Computed values

r2SCAN meta-GGA gives GdNi5 (space group P6/mmm) an optical dielectric constant (real part, 633 nm) of -6.2 and an imaginary permittivity ε″ at 633 nm of 25.

r2SCAN meta-GGA predicts that InAg4Sr5 (space group P4/mmm) has an optical dielectric constant (real part, 633 nm) of -1.2 and an imaginary permittivity ε″ at 633 nm of 7.8.

r2SCAN meta-GGA predicts that Sr2Au3Al4Si (space group P-4m2) has an optical dielectric constant (real part, 633 nm) of -6.8 and an imaginary permittivity ε″ at 633 nm of 15.

r2SCAN meta-GGA predicts that V7Al (space group Cmmm) has an optical dielectric constant (real part, 633 nm) of -1.5 and an imaginary permittivity ε″ at 633 nm of 22.

r2SCAN meta-GGA gives LaRh4Ge6 (space group I-42m) an optical dielectric constant (real part, 633 nm) of 15 and an imaginary permittivity ε″ at 633 nm of 21.

r2SCAN meta-GGA predicts that Nb4GeC2S (space group P-6m2) has an optical dielectric constant (real part, 633 nm) of -4.6 and an imaginary permittivity ε″ at 633 nm of 19.

r2SCAN meta-GGA gives Mg3Pt12Ga (space group P4/mmm) an optical dielectric constant (real part, 633 nm) of 0.23 and an imaginary permittivity ε″ at 633 nm of 28.

r2SCAN meta-GGA gives AuPd2SrGe (space group P4/nmm) an optical dielectric constant (real part, 633 nm) of -5.3 and an imaginary permittivity ε″ at 633 nm of 19.

r2SCAN meta-GGA gives InZnSr (space group Pnma) an optical dielectric constant (real part, 633 nm) of -4.1 and an imaginary permittivity ε″ at 633 nm of 27.

r2SCAN meta-GGA predicts that RhMo2Nb3 (space group Cmmm) has an optical dielectric constant (real part, 633 nm) of -13 and an imaginary permittivity ε″ at 633 nm of 41.

r2SCAN meta-GGA predicts that CaZn4 (space group Cmcm) has an optical dielectric constant (real part, 633 nm) of -18 and an imaginary permittivity ε″ at 633 nm of 15.

r2SCAN meta-GGA gives Ba2Pt6BP (space group R-3m) an optical dielectric constant (real part, 633 nm) of 3.3 and an imaginary permittivity ε″ at 633 nm of 22.

r²SCAN+rVV10 gives Hg2TeSe (space group I-42d) an optical dielectric constant (real part, 633 nm) of 12 and an imaginary permittivity ε″ at 633 nm of 11.

r2SCAN meta-GGA gives CsCl-type AuLu an optical dielectric constant (real part, 633 nm) of -5.7 and an imaginary permittivity ε″ at 633 nm of 4.4.

r2SCAN meta-GGA predicts that CoMoW (space group Fddd) has an optical dielectric constant (real part, 633 nm) of 7.6 and an imaginary permittivity ε″ at 633 nm of 38.

r2SCAN meta-GGA gives PtRhSc2 (space group P4/mmm) an optical dielectric constant (real part, 633 nm) of -7.7 and an imaginary permittivity ε″ at 633 nm of 9.0.

r2SCAN meta-GGA predicts that Au2Ag3Mg (space group R32) has an optical dielectric constant (real part, 633 nm) of -20 and an imaginary permittivity ε″ at 633 nm of 7.3.

r2SCAN meta-GGA predicts that V5CrMn4 (space group P4/mmm) has an optical dielectric constant (real part, 633 nm) of 8.4 and an imaginary permittivity ε″ at 633 nm of 18.

r2SCAN meta-GGA predicts that GaGd2Ge (space group Amm2) has an optical dielectric constant (real part, 633 nm) of 9.5 and an imaginary permittivity ε″ at 633 nm of 16.

r2SCAN meta-GGA gives Ga4Re (space group Im-3m) an optical dielectric constant (real part, 633 nm) of 11 and an imaginary permittivity ε″ at 633 nm of 0.57.

r2SCAN meta-GGA gives WV4Hf (space group F-43m) an optical dielectric constant (real part, 633 nm) of 6.5 and an imaginary permittivity ε″ at 633 nm of 41.

r2SCAN meta-GGA gives RaTl3 (space group P63/mmc) an optical dielectric constant (real part, 633 nm) of -5.2 and an imaginary permittivity ε″ at 633 nm of 20.

r2SCAN meta-GGA gives NiMgGe (space group Pnma) an optical dielectric constant (real part, 633 nm) of -6.1 and an imaginary permittivity ε″ at 633 nm of 15.

r2SCAN meta-GGA predicts that PtRhZr2 (space group Amm2) has an optical dielectric constant (real part, 633 nm) of 1.4 and an imaginary permittivity ε″ at 633 nm of 21.

r2SCAN meta-GGA predicts that Al4AuPt3Sr2 (space group P-4m2) has an optical dielectric constant (real part, 633 nm) of -14 and an imaginary permittivity ε″ at 633 nm of 13.

r2SCAN meta-GGA gives Al2InIr3 (space group P4/mmm) an optical dielectric constant (real part, 633 nm) of 1.7 and an imaginary permittivity ε″ at 633 nm of 15.

r2SCAN meta-GGA predicts that SnRh5Y2Si2 (space group P4/mbm) has an optical dielectric constant (real part, 633 nm) of 1.1 and an imaginary permittivity ε″ at 633 nm of 15.

r2SCAN meta-GGA gives Zn2Rh4TiZr (space group P4/mmm) an optical dielectric constant (real part, 633 nm) of -0.71 and an imaginary permittivity ε″ at 633 nm of 17.

r2SCAN meta-GGA gives Sr4PdAg3 (space group Pmm2) an optical dielectric constant (real part, 633 nm) of -7.3 and an imaginary permittivity ε″ at 633 nm of 11.

r2SCAN meta-GGA predicts that TaZr2MgN4 (space group P2/m) has an optical dielectric constant (real part, 633 nm) of -9.0 and an imaginary permittivity ε″ at 633 nm of 5.2.

r2SCAN meta-GGA predicts that Ga3PdCa3Si2 (space group P-62m) has an optical dielectric constant (real part, 633 nm) of 6.1 and an imaginary permittivity ε″ at 633 nm of 26.

r2SCAN meta-GGA gives Al5InY6 (space group Immm) an optical dielectric constant (real part, 633 nm) of -2.7 and an imaginary permittivity ε″ at 633 nm of 31.